Calculated properties

crystal & space group & method & result \\
\hline
InNpI$_4$ & C2/c & r²SCAN+rVV10 & cohesive energy of the solid 3.29 eV atom⁻¹; density 5.37 g/cm3; formation energy with SOC -1.005 eV atom⁻¹ \\
Rb3MnH6 & Fm-3m & r²SCAN & cohesive energy of the solid 2.14 eV atom⁻¹; density 3.21 g/cm3 \\
Na$_2$PbUSe$_4$ & P2/m & r²SCAN+rVV10 & cohesive energy of the solid 4.07 eV atom⁻¹; density 6.25 g/cm3; formation energy with SOC -1.273 eV atom⁻¹ \\
Ba$_{12}$Au$_6$Al & Im$\bar{3}$ & r²SCAN & cohesive energy of the solid 3.06 eV atom⁻¹; density 6.13 g/cm3; formation energy with SOC -0.501 eV atom⁻¹ \\
Na$_2$NpTaN$_4$ & P2/m & r²SCAN & cohesive energy of the solid 5.30 eV atom⁻¹; density 8.17 g/cm3; formation energy with SOC -1.108 eV atom⁻¹ \\
K4Ac3NpTe8 & R-3m & r²SCAN+rVV10 & cohesive energy of the solid 4.18 eV atom⁻¹; density 5.47 g/cm3; formation energy with SOC -1.631 eV atom⁻¹ \\
ScCo$_5$ & P6/mmm & r²SCAN & cohesive energy of the solid 4.70 eV atom⁻¹; density 7.26 g/cm3 \\
Tl$_2$AgNpBr$_8$ & P2/m & r²SCAN+rVV10 & cohesive energy of the solid 3.07 eV atom⁻¹; density 5.70 g/cm3; formation energy with SOC -0.973 eV atom⁻¹ \\
CeUH2I4 & P-6m2 & r²SCAN+rVV10 & cohesive energy of the solid 3.83 eV atom⁻¹; density 6.42 g/cm3 \\
Ba2CuZn & P63/mmc & r²SCAN+rVV10 & cohesive energy of the solid 2.66 eV atom⁻¹; density 4.54 g/cm3 \\
Sr$_2$Ca$_8$Zn & C2/m & r²SCAN & cohesive energy of the solid 1.96 eV atom⁻¹; density 2.01 g/cm3 \\
RaYb2F8 & C2/m & r²SCAN & cohesive energy of the solid 5.31 eV atom⁻¹; density 7.79 g/cm3; formation energy with SOC -4.186 eV atom⁻¹ \\